[r2SCAN] GeSiO4 (I-4, no. 82): electron eff. mass (ab plane) = 0.56 m₀, electron m* (∥ c) = 0.52 m₀